Calculated properties

ensemble Monte Carlo (on r2SCAN's valleys corrected by HSE06) run on rhombohedral MgZnO2 in R-3m, #166 finished: MC-simulated electron mobility μn along the applied field = 240 cm2/V·s, average electron energy at 300 kV/cm = 0.104 eV, mean electron velocity over the first 50 nm of travel (E = 300 kV/cm) = 1.79 10⁷ cm/s, electron vd (300 kV/cm) = 1.87 10⁷ cm/s
ensemble Monte Carlo (on r2SCAN's valleys corrected by HSE06) run on KLaCd2Te2S2 in P-3m1, bands: hse06, direction: fastest, kelvin: 300, field: 100, length: 50 finished: MC-simulated electron mobility μn along the applied field = 330 cm2/V·s